First-principles data

monoclinic Y2Ba2O5 (space group C2/m), -4.5% axial strain along [100] at fixed cross-section by r2SCAN+D3(BJ)-ATM => calculated lowest direct band-gap energy E_dir 3.325 eV
trigonal ZrYO2N (space group P-3m1) by r²SCAN => D_calc 5.88 g cm⁻³, ΔE vs. competing phases 115 meV per atom, cohesive energy 7.10 eV/atom
Na2HgSnI6 (space group R3) by r2SCAN+rVV10 => electric field gradient V_zz at Sn -2.31 ×10²¹ V/m², tin electric field gradient (EFG) asymmetry parameter 0.00
Ba2CrTiSe6 (space group P-3m1) by HSE06 => calculated band-gap energy 0.00 eV
ZrCu2Ni2Ga (space group Imm2), +1% biaxial strain in the (001) plane by HSE06 (remark: without LO-TO splitting) => highest-frequency Γ mode without LO–TO splitting 353 cm-1
cubic gallium nitride (110) on a gold(III) oxide (010) substrate by r2SCAN+rVV10 with HSE06 band edges => barrier height for holes going from GaN to Au2O3 -0.295 eV, barrier height for electrons going from Au2O3 to GaN 0.208 eV
interface between Zn0.9Ta0.1O0.7N0.3 and gallium nitride by r2SCAN with hybrid band edges (remark: a learned potential made the glass) => barrier height for holes going from GaN to Zn0.9Ta0.1O0.7N0.3 0.027 eV
tetragonal Ga3AuPt4Ba2 (space group P-4m2) by r²SCAN => second-order elastic constant C11 129 GPa, second-order elastic constant C12 68.5 GPa, second-order elastic constant C13 91.1 GPa, second-order elastic constant C33 140 GPa, second-order elastic constant C44 22.7 GPa, second-order elastic constant C66 4.1 GPa
ScZr8 (space group I4/mmm) by r²SCAN => electric field gradient V_zz at Sc 0.24 ×10²¹ V/m², scandium electric field gradient (EFG) asymmetry parameter 0.00, magnitude of the Sc quadrupole coupling constant 1.25 MHz, highest Sc NQR frequency 0.269 MHz
orthorhombic mercuric chromate (HgCrO4) (space group Cmcm) by r²SCAN => E_f -1.32 eV/atom
rhombohedral ZnPbRb2Cl6 (space group R-3) by HSE06 => calculated band-gap energy 3.80 eV
tetragonal Ga4AuNi5 (space group P4/mmm) by r²SCAN => n(Ni 3d) per atom summed over filled states 8.9, barycentre of the filled part of the Ni 3d band referenced to the Fermi energy -2.00 eV, n(Au 5d) per atom summed over filled states 9.7, barycentre of the filled part of the Au 5d band referenced to the Fermi energy -4.70 eV, n(Ga 4s) per atom summed over filled states 1.1, barycentre of the filled part of the Ga 4s band referenced to the Fermi energy -7.82 eV
orthorhombic ZnAuNbTa (space group Cmm2) by r²SCAN => perceptual lightness L* 81, CIE 1976 a* coordinate 0.00, CIE 1976 b* coordinate 6, CIELAB chroma 6
tetragonal PdPt3 (space group I4/mmm), under biaxial strain of +3% in the (001) plane, other dimensions fixed by PET-OMAD-S (machine-learned potential) => minimum optical phonon frequency ω_min at the Γ point (imaginary modes negative) 97.22 cm-1
Sr4SbPO (space group I4mm) by r2SCAN+rVV10 => hole eff. mass (ab plane) 0.34 m₀, c-axis hole mass m_h,c 37 m₀
tetragonal Cu4Pt2Ba (space group I4/mmm) by vdW-DF-cx => E_f -0.19 eV/atom
hexagonal Ba3BO3As(0001) surface (space group P6_3/mmc), terminated by half a layer of As over Ba by r²SCAN => specific surface energy 0.90 J/m^2
trigonal ZnCdMg2S4 (space group P3m1), under biaxial strain of +2.4% in the (0001) plane, other dimensions fixed by HSE06 => mean NN distance 2.459 angstrom, minimum distance from Zn to its nearest neighbors 2.372 angstrom, longest Zn bond length in the first coordination shell 2.470 angstrom
amorphous As50Te40Se10 by r2SCAN+rVV10 (remark: a learned potential made the glass; its conductivities tend to be high) => Cahill-Pohl minimum thermal conductivity at 300 K 0.27 W/mK, Cahill–Pohl κ_min in the high-temperature limit 0.27 W/mK, longitudinal sound speed c_L 2.31 km s⁻¹, shear wave speed 1.24 km s⁻¹
NiTe (space group R-3m) by r2SCAN+rVV10 => electronic density of states N(E_F) with SO coupling 0.69 per eV per atom
SrCa3Sn4O12 (space group Pm) by r²SCAN => second-order elastic constant C46 0.6 GPa
cubic VNpF6 (space group Fm-3m) by HSE06 => max abs(m) in Np atomic spheres 2.64 μ_B, max abs(m) in V atomic spheres 2.23 μ_B
trigonal ZrHf2SSe5 (space group P3m1) by rVV10 => hole conductivity effective mass (directional harmonic mean) 0.263 m₀, G_H 23.25 GPa, aggregate Young's modulus Y (VRH) 57.50 GPa, second-order elastic constant C11 114.2 GPa, second-order elastic constant C12 24.45 GPa
orthorhombic nickel germanide, under biaxial strain of -3% in the (001) plane, other dimensions fixed by MACE-MPA-0 (machine-learned potential) => minimum optical phonon frequency ω_min at the Γ point (imaginary modes negative) 100.7 cm-1
CsNa2AsSe4 (space group I-42m), on the lattice of CsNa2SbSe4 by r²SCAN => calculated lowest direct band-gap energy E_dir 1.687 eV
LiScIrP (space group F-43m) by PBEsol => G_H 55.84 GPa, aggregate Young's modulus Y (VRH) 148.6 GPa, second-order elastic constant C11 193.6 GPa, second-order elastic constant C12 121.9 GPa, second-order elastic constant C44 75.16 GPa
orthorhombic AlAg3P2 (space group Ibam) by r2SCAN+rVV10 => D_calc 5.84 g cm⁻³, ΔE vs. competing phases 164 meV per atom, cohesive energy 3.48 eV/atom
cubic Fe15Si (space group Pm-3m) by r²SCAN => average Bader volume of Fe 11.5 Å^3, average Bader volume of Si 13.9 Å^3
rhombohedral YLiSe2 (space group R-3m) by r²SCAN => D_calc 4.55 g cm⁻³, ΔE vs. competing phases -50 meV per atom, cohesive energy 4.66 eV/atom
monoclinic Zr2I4BrCl (space group Pm), under an applied pressure of 6 GPa by r2SCAN+D3(BJ) => calculated band-gap energy 0.00 eV
orthorhombic LiVO5Te (space group P2_12_12_1) by HSE06 => calculated band-gap energy 4.02 eV
monoclinic tellurium dioxide (TeO2) (space group C2) by r²SCAN (remark: signs depend on the cell's orientation) => ionic part of the EO coefficient r43 -11.1 pm/V, ionic part of the EO coefficient r22 -5.65 pm/V, ionic part of the EO coefficient r61 -5.84 pm/V, ionic part of the EO coefficient r41 -5.47 pm/V, ionic part of the EO coefficient r63 -4.13 pm/V, ionic part of the EO coefficient r32 -2.43 pm/V